Computed values

[r2SCAN+D3(BJ)] VHfTaS6 (#146): unit cell volume (hexagonal axes) = 541.5 Å³, number of atoms in the cell = 27, volume per atom = 20.05 Å³
[SevenNet-0 (machine-learned potential)] CeNi2Al3 (#191): unit cell volume (Z = 1) = 97.27 Å³
[DFT (r2SCAN)] YP6 (Pm-3m): unit cell volume (Z = 1) = 178.6 Å³, volume per atom = 25.51 Å³
[PET-OMat-S+D3(BJ) (machine-learned potential)] Lu2S3 (#15): unit cell volume (Z = 4) = 462.7 Å³
[DFT-PBEsol] coesite (SiO2) (#15): unit cell volume = 557.4 Å³, number of atoms in the cell = 48
[DFT-PBE] ordered Cd0.5Zn0.5S0.5Se0.5 (#156): unit cell volume = 99.35 Å³, number of atoms in the cell = 4
[DFT (r2SCAN)] GaHf2O4 (Pc): unit cell volume = 886.9 Å³, number of formula units Z = 10
[PET-OMat-S (machine-learned potential)] Au5Cu4Ga2 (#12): unit cell volume (22 atoms) = 340.1 Å³
[r2SCAN+rVV10] BaBiZnF7 (#14): unit cell volume (Z = 4) = 573.6 Å³
[DFT-PBE] MnTiF6 (#148): unit cell volume (hexagonal axes, 24 atoms) = 376.1 Å³
[revPBE] cubic CsSnCl3: unit cell volume (Z = 1) = 187.9 Å³, volume per atom = 37.58 Å³
[DFT (r2SCAN)] half-Heusler ScRhTe: unit cell volume = 247.2 Å³, number of atoms in the cell = 12
[r2SCAN+rVV10] SrS2 (#205): unit cell volume (12 atoms) = 334.4 Å³
[MACE-MPA-0 (machine-learned potential)] Zr4PtCu (#10): unit cell volume (6 atoms) = 118.5 Å³
[EAM (force field)] Mg5Ni6Al (Immm): unit cell volume (Z = 2) = 400.1 Å³
[DFT (r2SCAN)] ordered Hf0.25Zr0.75O2 (#65): unit cell volume (24 atoms) = 306.3 Å³
[r2SCAN+rVV10] Fr3Sb2Cl9 (#160): unit cell volume (hexagonal axes, Z = 3) = 1360 Å³
[DFT (r2SCAN)] Ir2SiO6 (#93): unit cell volume (Z = 4) = 397.4 Å³
[DFT (r2SCAN)] Hf4Cu2Al (Cmmm): unit cell volume (Z = 2) = 248.8 Å³, volume per atom = 17.77 Å³
[r2SCAN+D3(BJ)] C8H24Cl2AgN4O8 (#2): unit cell volume (47 atoms) = 418.1 Å³, volume per atom = 8.896 Å³
[DFT-PBE] ScCuSi (P-62m): unit cell volume (9 atoms) = 141.3 Å³
[DFT (r2SCAN)] B2 CaCd (#221): unit cell volume = 55.58 Å³, number of formula units Z = 1
[r2SCAN+rVV10] LiSr2Zn2As3 (#194): unit cell volume = 360.3 Å³, number of formula units Z = 2
[DFT (r2SCAN)] α-Zn3P2: unit cell volume = 730.8 Å³, number of atoms in the cell = 40, volume per atom = 18.27 Å³